Tl2Cd5Te8 (No. 119)
functional: r2SCAN+rVV10
formation energy from the elements: -0.37 eV atom⁻¹

Mn2SiO4 (No. 122)
functional: r²SCAN
formation energy from the elements: -2.42 eV atom⁻¹
observed: Mn2SiO4 (Pnma): formation enthalpy -1730.5 kJ/mol (298 K)

KOH (No. 14)
functional: revPBE+D3
formation energy from the elements: -1.39 eV atom⁻¹
observed: KOH (monoclinic, P21/m): formation enthalpy -424.7 kJ/mol (298.15 K)

ilmenite-type CoMnO3
functional: r²SCAN
formation energy from the elements: -1.74 eV atom⁻¹

JBW-type SiO2
functional: r²SCAN
formation energy from the elements: -3.00 eV atom⁻¹
observed: SiO2 (cristobalite): formation enthalpy -909.5 kJ/mol (298 K)

NiBeP (No. 62)
functional: r²SCAN
formation energy from the elements: -0.16 eV atom⁻¹

ZnPt4S5 (No. 119)
functional: r²SCAN
formation energy from the elements: -0.59 eV atom⁻¹

BaCrUO6 (C2)
functional: r2SCAN+U
formation energy from the elements: -2.88 eV atom⁻¹

Cd2Mg5S4Se3 (R3m)
functional: r²SCAN
formation energy from the elements: -1.34 eV atom⁻¹

TlLa4Se3 (No. 139)
functional: r²SCAN
formation energy from the elements: -1.83 eV atom⁻¹

La6Mg23Ge (Fm-3m)
functional: r²SCAN
formation energy from the elements: -0.20 eV atom⁻¹

BaCuInF7 (No. 15)
functional: r²SCAN
formation energy from the elements: -2.96 eV atom⁻¹

MnPd3Cu4 (I4/mmm)
functional: r²SCAN
formation energy from the elements: -0.17 eV atom⁻¹

ScHf (No. 187)
functional: r²SCAN
formation energy from the elements: 0.04 eV atom⁻¹

Y2Al (No. 140)
functional: HSE06
remark: doubtful: it includes the strain energy of another functional's geometry
formation energy from the elements: -0.31 eV atom⁻¹

Rb3LiCu2Br8 (No. 12)
functional: r2SCAN+U+rVV10
formation energy from the elements: -1.24 eV atom⁻¹